Formula & Space group & Method & Remark & Result \\
\hline
Mg$_2$EuYNi$_8$ & R3m & PBE+U & - & unit cell volume (hexagonal axes) 522.0 Å³; number of atoms in the cell 36; volume per atom 14.50 Å³ \\
CeNi$_2$Ge$_2$ & I4/mmm & DFT (r2SCAN) & - & unit cell volume 166.6 Å³; number of formula units Z 2 \\
CaYRhPt & F$\bar{4}$3m & DFT (r2SCAN) & - & unit cell volume 322.9 Å³; number of formula units Z 4 \\
MgS & P3m1 & MACE-MPA-0 (machine-learned potential) & - & unit cell volume (28 atoms) 650.2 Å³; volume per atom 23.22 Å³ \\
O3-NaCrO$_2$ & R$\bar{3}$m & r2SCAN+rVV10 & - & unit cell volume (hexagonal axes, Z = 3) 120.1 Å³ \\
Sc4TiN5 & I4/mmm & DFT (r2SCAN) & - & unit cell volume (20 atoms) 218.6 Å³ \\
FrRbHfF$_6$ & Cm & DFT (PBEsol) & - & unit cell volume (18 atoms) 442.3 Å³; volume per atom 24.57 Å³ \\
wurtz-kesterite Li$_2$CoSnS$_4$ & - & DFT (PBE) & - & unit cell volume (16 atoms) 344.2 Å³; volume per atom 21.51 Å³ \\
Nb$_2$Se$_5$ & Pbam & MACE-MPA-0 (machine-learned potential) & - & unit cell volume 416.7 Å³; number of atoms in the cell 14; volume per atom 29.76 Å³ \\
Sr2MnGaTe5 & Cmc21 & r2SCAN+rVV10 & - & unit cell volume 1148 Å³; number of atoms in the cell 36 \\
Mn$_2$FeSi & F$\bar{4}$3m & OFR2 & not the ground state; doubtful & unit cell volume (Z = 4) 169.9 Å³ \\
BaSr3C8 & C2 & PET-OMat-S (machine-learned potential) & - & unit cell volume 494.7 Å³; number of formula units Z 2; volume per atom 20.61 Å³ \\
AgO & P4$_2$/mmc & hybrid DFT (HSE06) & - & unit cell volume 58.40 Å³; number of atoms in the cell 4 \\
Hf$_2$PtSe$_2$S$_2$Te$_2$ & Cm & r2SCAN+D3(BJ) & - & unit cell volume 446.1 Å³; number of atoms in the cell 18; volume per atom 24.79 Å³ \\
Co$_3$InSnS$_2$ & R$\bar{3}$m & r2SCAN+rVV10 & - & unit cell volume (hexagonal axes) 318.8 Å³; number of atoms in the cell 21 \\
Pd2Cu4Ag & Cm & PET-OMat-S (machine-learned potential) & - & unit cell volume (Z = 2) 192.2 Å³ \\